Calculated properties

With DFT (r2SCAN), we obtain for NiSc₄N₄ in I4/mmm, No. 139 a cell volume per atom of 11.6 Å³ per atom.
With DFT (r2SCAN), we obtain for Ni₂Cu (10-10) in P-3m1, No. 164 a vacuum work function of 4.63 eV.
With DFT (r2SCAN), we obtain for Fe2Cu4Al5In3 in C2 a magnetization M of 0.26 Bohr magnetons per atom.
Calculations on ScMgZr₂ in Pmm2, No. 25 with DFT (r2SCAN) yield a D(E_F) of 0.79 per eV per atom.
With DFT (r2SCAN), we obtain for CdAmTiSbO₇ in Imma, No. 74 an energy above the hull (EAH) of 0.0 meV/atom, a cohesive energy of the solid of 5.26 eV atom⁻¹, a crystallographic density D_x of 7.75 g/cm3 and a spin-orbit-corrected formation energy per atom of -2.491 eV atom⁻¹.
Calculations on C₂H₃AgN₄ in C2/c, No. 15 with r2SCAN+rVV10 yield a VB1–VB2 splitting of 0.00 eV.
Calculations on Rb3Mo2Cl9 in P63/mmc with r2SCAN+U+rVV10 yield a bulk modulus B of 18 GPa.
With r2SCAN+rVV10, we obtain for C10H12Cl4CoN2 in P-1 a main component V_zz of the EFG tensor at Co of -0.82 ×10²¹ V/m², a η_Q(Co) of 0.90, a magnitude of e²qQ/h at the Co site of 8.38 MHz and a highest ν_NQR(Co) of 1.64 MHz.
Calculations on alpha-V2O5 in Pmmn with r2SCAN+rVV10 yield an average second-order on-site IFC of V atoms of 618 N/m and an average second-order on-site IFC of O atoms of 269 N/m.
With r2SCAN+rVV10 with HSE06 band edges, we obtain for a N dopant on a Te site in MgCdTe₂ in R3m, No. 160 (crystallographic site 3a located at 0, 0, 0.37) an ε(-/0) − E_v of 0.11 eV and an E_c − ε(-/0) of 2.11 eV.
Calculations on a Sn dopant on a Bi site in rhombohedral perovskite BiAlO₃ with r2SCAN with HSE06 band edges yield a PL FWHM (300 K, hole capture, initial charge -1) of 0.61 eV.
Calculations on C12H20Cl2ORuS in P-1 with r2SCAN+rVV10 yield a magnitude of e²qQ/h at the O site of 9.54 MHz, a highest ν_NQR(O) of 2.86 MHz, a main component V_zz of the EFG tensor at S of -10.9 ×10²¹ V/m², a η_Q(S) of 0.45, a magnitude of e²qQ/h at the S site of 18.2 MHz and a highest ν_NQR(S) of 9.42 MHz.
Calculations on Pb8MnSi6O21 in R-3c with r2SCAN+U yield an rms vibrational amplitude of lead along a single axis at T = 0 K of 0.036 angstrom, an rms vibrational amplitude of manganese along a single axis at T = 0 K of 0.044 angstrom, an rms vibrational amplitude of silicon along a single axis at T = 0 K of 0.043 angstrom and an rms vibrational amplitude of oxygen along a single axis at T = 0 K of 0.062 angstrom.
Calculations on Nb₄SiC₂ in Cmcm, No. 63 with r2SCAN, harmonic yield a r2SCAN wavenumber of the lowest Γ-point optical phonon (negative when imaginary) of 78 cm^-1, a frequency of the top phonon branch at Γ at the r2SCAN level, ignoring LO-TO splitting of 648 cm^-1, a r2SCAN minimum phonon frequency ω_min over cell-doubling modes (< 0 if imaginary) of 53 cm^-1, a r2SCAN most negative phonon frequency (0 if no imaginary modes) of 0 cm^-1, a maximum phonon wavenumber at the r2SCAN level of 648 cm^-1 and a mean vibrational frequency from the r²SCAN functional of 328 cm^-1.
With DFT (r2SCAN), we obtain for an Y dopant on an In site in TiAl3-type Pd₃In in I4/mmm, No. 139 (20% Y doping) a unit cell dimension a of 4.154 angstrom, a unit-cell edge length c of 7.545 angstrom, an average bond length at the dopant site (12 nearest neighbors) of 2.880 angstrom and a relative change in mean atomic volume of 1.806 %.
Calculations on Bi2FeSnO6 in P21/c (at 300 K) with r2SCAN+U yield a lattice thermal conductivity of 1.9 W/m·K, a κ_L (isotopically pure) of 1.9 W/m·K, a κ_L at 100 nm grain size of 1.6 W/m·K, a lattice thermal diffusivity of 0.70 mm²/s, a constant-volume heat capacity of 2.66 MJ/(m³ K) and an anharmonic phonon linewidth as a percentage of phonon frequency (weighted by heat capacity) of 4.9.
Measurements on TiAl (P4/mmm) find a shear modulus of 66 GPa and a density of 3.9 g/cm³. Measurements on TiAl (γ, P4/mmm) find a Young's modulus of 175 GPa, a Poisson's ratio of 0.238 and a bulk modulus of 111 GPa. Calculations on titanium aluminide (TiAl) in Pmma, No. 51 with DFT (r2SCAN) yield a modulus of elasticity in shear of 47.6 GPa, a Young's modulus (Y) of 125 GPa, a Poisson's ratio ν of 0.32, a crystallographic density D_x of 3.84 g/cm3, an incompressibility K of 115 GPa and an A_U of 4.4.
Calculations on a defect pair of a W dopant on a Hf site and a Mg dopant on a Hf site in monoclinic hafnium dioxide in P2₁/c, No. 14 with hybrid DFT (HSE06) yield an ε(-/0) − E_v of 3.29 eV, an E_c − ε(-/0) of 2.39 eV, an ε(2-/-) − E_v of 4.00 eV, an E_c − ε(2-/-) of 1.69 eV, an ε(3-/2-) − E_v of 5.35 eV and an E_c − ε(3-/2-) of 0.34 eV.
Calculations on HfTi2NiCu2Al3 in Amm2 with DFT (r2SCAN) yield a Fermi-level DOS including spin-orbit effects of 0.42 per eV per atom and a SOC-corrected cohesive energy of 4.73 eV atom⁻¹.
With r2SCAN+U, we obtain for MnHfSnO₆ in P4₂nm, No. 102 a ratio of bulk to shear moduli (K/G) of 2.04, a longitudinal speed of sound of 7.07 km s⁻¹, a transverse speed of sound of 3.85 km s⁻¹, an average elastic wave velocity v_m of 4.29 km s⁻¹, a Debye temperature of 570 K and a κ_L,min of 1.6 W/m·K.
With DFT (r2SCAN), we obtain for Gd2GeO5 in Pnma (remark: without LO-TO splitting) a highest-frequency Γ mode without LO–TO splitting of 814 cm^-1.
With DFT (r2SCAN), we obtain for ScNi₂B₄ in Immm, No. 71 (remark: metallic, and in good metals electrons carry most of the heat) a ratio of bulk to shear moduli (K/G) of 1.49, a longitudinal speed of sound of 8.69 km s⁻¹, a transverse speed of sound of 5.17 km s⁻¹, an average elastic wave velocity v_m of 5.72 km s⁻¹, a Debye temperature of 826 K and a κ_L,min of 2.5 W/m·K.
With DFT (r2SCAN), we obtain for ScRh6P4 in P-6 (remark: elastically unstable) a second-order elastic constant C11 of 337 GPa, a second-order elastic constant C12 of 143 GPa, a second-order elastic constant C13 of 146 GPa, a second-order elastic constant C33 of 235 GPa and a second-order elastic constant C44 of -2.1 GPa.
Calculations on Ba₄SrAg₂ in P2₁/m, No. 11 with DFT (r2SCAN) yield a cell volume per atom of 48.1 Å³ per atom.
With r2SCAN+rVV10, we obtain for ZrTe4 in P4/mcc a main component V_zz of the EFG tensor at Zr of 1.34 ×10²¹ V/m², a η_Q(Zr) of 0.00, a magnitude of e²qQ/h at the Zr site of 5.70 MHz, a highest ν_NQR(Zr) of 1.71 MHz, a main component V_zz of the EFG tensor at Te of 52.4 ×10²¹ V/m² and a η_Q(Te) of 0.32.
With r2SCAN+rVV10, we obtain for TlAs in P4/nmm, No. 129 a formation energy from the elements of 0.26 eV atom⁻¹.
With DFT (r2SCAN), we obtain for Ti₂AuAl₃ in R-3m, No. 166 a size of the spin moment per titanium atom with spin-orbit interaction included of 0.57 Bohr magnetons and a total spin magnetic moment with spin-orbit coupling of 1.32 μB per formula unit.
With DFT (PBEsol), we obtain for W₂AlSb₃ in P-4m2, No. 115 a frequency of the lowest Γ-point optical mode (negative values denote imaginary frequencies) of 96.41 cm^-1.
Calculations on CsAc(SeO3)2 in C2/c with DFT (r2SCAN) yield a formation energy from the elements of -1.93 eV atom⁻¹.
Experimentally, InSe (R3m) has a smallest direct gap of 1.35 eV (rhombohedral) and a band gap of 1.26 eV (γ, single crystal, 300 K, direct). Calculations on gamma-indium monoselenide with GW (G0W0@r2SCAN) yield a calculated direct band gap of 1.44 eV, a quasiparticle residue at the top of the valence band of 0.77, a QP weight at the CBM of 0.80, a calculated SOC-corrected band gap of 1.42 eV and a calculated direct gap E_g,dir with spin-orbit coupling included of 1.42 eV.
With DFT (r2SCAN), we obtain for CoNi₃Cu₈ in P-3m1, No. 164 a N(E) within ~0.4 eV of E_F of 0.560 states/eV per atom, a degree of spin polarisation around E_F of -36.90 %, a highest zone-center phonon frequency of the computed cell of 277.1 cm^-1, a largest single-site spin moment (m_max) of 2.010 Bohr magnetons and an energy of mixing ΔE_mix (reference states: NiCu₂ and CoCu₂, both in space group P-3m1) of -0.329 meV/atom.
With DFT (r2SCAN), we obtain for Ca₅Pd₆Ge₆ in Im-3m, No. 229 a D(E_F) of 0.30 per eV per atom.